Simulation summary

r2SCAN+D4 predicts that NH4PF4 (C2/m) has a volume of 12.0 Å³/atom. r2SCAN+rVV10 gives ordered Cs0.5K0.5AgCl2 (#82) a volume of 28.7 Å³/atom.